DFT results

Compound	Space group	Theory	Result
tetragonal LaPtIrP$_{2}$ (lanthanum platinum iridium phosphide)	I-4m2	SCAN	volume of the unit cell (10 atoms) 176.0 Å³
orthorhombic aluminum (Al)	Fmmm	DFT (PBEsol)	unit cell volume 145.9 Å³; number of atoms in the cell 8
monoclinic Zr$_{2}$Ti$_{2}$NbN$_{5}$ (zirconium titanium niobium nitride)	C2/m	DFT (PBEsol)	unit cell volume (Z = 2) 211.3 Å³
cubic AlB$_{3}$N$_{4}$	P-43m	PET-OMat-S (machine-learned potential)	cell volume (8 atoms) 56.69 Å³; volume per atom 7.087 Å³